DFT results

## orthorhombic Ca2VO4Cl (space group Pbcm)
r²SCAN results
Cv(50 K): 28.8 J/(mol K)
Cv(100 K): 80.0 J/(mol K)
Cv(200 K): 133.6 J/(mol K)
Cv(298 K): 157.6 J/(mol K)
Cv(600 K): 184.8 J/(mol K)
Cv(1000 K): 193.6 J/(mol K)